First-principles data

Compound; Space group; Theory; Result
cubic ScPdZnIn; F-43m, #216; r2SCAN; cell volume (16 atoms) 280.5 Å³
orthorhombic YCuHf2N4; Cmcm, #63; PET-OMAD-S (machine-learned potential); cell volume (32 atoms) 374.6 Å³
NaI; Fm-3m; r2SCAN+D4; "cell volume 265.8 Å³; number of atoms in the cell 8; volume per atom 33.23 Å³"
monoclinic SrCa5P3At3; Cm, #8; r2SCAN; "cell volume 763.1 Å³; number of formula units Z 2"
tetragonal MgCd2In2; I4/mmm, #139; r2SCAN; "cell volume 228.8 Å³; number of atoms in the cell 10"
triclinic CsAs2Se4; P-1, #2; r2SCAN+rVV10; cell volume (Z = 2) 403.6 Å³
WO3; Pm-3m; PBEsol; cell volume (4 atoms) 55.25 Å³
orthorhombic CdCoFe2V2O10; Pmn21, #31; r2SCAN; cell volume (32 atoms) 418.9 Å³
hexagonal Nb3WS6; P6322, #182; r2SCAN; "cell volume 355.4 Å³; number of atoms in the cell 20"
monoclinic In6Al2Sb5As3; Cm, #8; r2SCAN+SOC; "cell volume 992.2 Å³; number of atoms in the cell 32"
ZrRu3Al2; P4/mmm; r2SCAN; "cell volume (6 atoms) 87.96 Å³; volume per atom 14.66 Å³"
C16H16NOP; P21; r2SCAN+rVV10; cell volume (70 atoms) 669.9 Å³
hexagonal WMoN2; P63/mmc, #194; r2SCAN; cell volume (8 atoms) 81.02 Å³
hexagonal MoRuGe; P-6m2, #187; HSE06; cell volume (Z = 1) 42.90 Å³
rhombohedral Sc2Cd6SnC; R3m, #160; r2SCAN; "cell volume (hexagonal axes) 627.9 Å³; number of formula units Z 3"
orthorhombic BaAu2NbS4; I222, #23; r2SCAN; cell volume (16 atoms) 421.0 Å³